At the derived from AMSET without the carriers' screening of phonons (r2SCAN's bands fitted to HSE06's, with spin-orbit coupling), and from the phonons' Boltzmann equation (r2SCAN+rVV10) level, orthorhombic CuNa2Sb (space group Cmcm) (temperature: 300) shows a peak figure of merit with holes at 600 K for the lattice scaled from 300 K of 0.44.